Simulation summary

r2SCAN+rVV10 predicts that tetragonal Au2BrCl in I4_1md, no. 109 has a conventional cell volume of 413.1 Å³, a number of formula units Z of 4 and a volume per atom of 25.82 Å³. PBEsol gives monoclinic WSiO4 in C2/m, no. 12 a cell volume of 225.1 Å³, a number of formula units Z of 4 and a volume per atom of 9.380 Å³. r2SCAN gives triclinic KEu(SO4)F in P-1, no. 2 a unit-cell volume of 243.0 Å³ and a number of atoms in the cell of 16. r2SCAN+rVV10 gives triclinic Cu2U3O8(CO3)2(OH)2·4H2O in P-1, no. 2 a volume of the unit cell of 409.6 Å³, a number of formula units Z of 1 and a volume per atom of 11.07 Å³. r2SCAN+D4 predicts that triclinic C4O2N4S2 in P-1, no. 2 has a cell volume V (12 atoms) of 171.5 Å³. r2SCAN+rVV10 predicts that monoclinic ReSbOF9 in P2_1/c, no. 14 has a conventional cell volume of 636.0 Å³, a number of formula units Z of 4 and a volume per atom of 13.25 Å³. PBEsol predicts that Fe3Pt2 in I4/mmm has a unit cell volume of 128.5 Å³ and a number of formula units Z of 2. SevenNet-0 (machine-learned potential) gives rhombohedral Mg2Hg3Zn2Se7 in R3m, no. 160 a unit cell volume (hexagonal axes) of 1161 Å³ and a number of formula units Z of 3. r2SCAN+rVV10 predicts that triclinic BiTe2Br4 in P-1, no. 2 has a volume of the conventional unit cell (14 atoms) of 492.1 Å³. r2SCAN gives trigonal In4Ga2N3As3 in P3m1, no. 156 a unit cell volume (12 atoms) of 237.8 Å³. r2SCAN predicts that triclinic K3Na2AlGe2S8 in P1, no. 1 has a unit cell volume (16 atoms) of 447.2 Å³ and a volume per atom of 27.95 Å³. PBE gives BaPb2NiO6 in P-31m a conventional cell volume of 176.6 Å³, a number of atoms in the cell of 10 and a volume per atom of 17.66 Å³. SevenNet-0 (machine-learned potential) predicts that tetragonal HfZr3O8 in P4/mmm, no. 123 has a cell volume V of 135.0 Å³, a number of formula units Z of 1 and a volume per atom of 11.25 Å³. PBEsol gives orthorhombic Ta3As5 in Pmmm, no. 47 a cell volume of 135.0 Å³, a number of atoms in the cell of 8 and a volume per atom of 16.87 Å³. AM05 predicts that Y3IrCuNiAl3 in P-6 has a volume of the conventional unit cell (Z = 1) of 166.5 Å³ and a volume per atom of 18.50 Å³. r2SCAN gives rhombohedral Y2PS in R-3m, no. 166 a unit-cell volume (hexagonal axes, Z = 3) of 264.8 Å³.